| crystal | space group | theory | result |
|---|---|---|---|
| MgZnSnF6 (magnesium zinc tin fluoride) | No. 149 | r2SCAN meta-GGA | n_o 1.628; refractive index for light polarized along the c axis 1.642 |
| TaPdPt2 | Pmmn | r2SCAN meta-GGA | C44 103 GPa; C55 78.2 GPa; C66 62.9 GPa |
| Mg3Ga3Si2TaO14 | P321 | SevenNet-0 (machine-learned potential) | lowest zone-centre optic mode frequency (negative when imaginary) -164.1 cm⁻¹ |
| Sc6CP2Se3 | C2/m | r2SCAN meta-GGA | C-site V_zz -0.65 ×10²¹ V/m²; EFG asymmetry parameter η at the C site 0.15; P-site V_zz -0.31 ×10²¹ V/m²; EFG asymmetry parameter η at the P site 0.94 |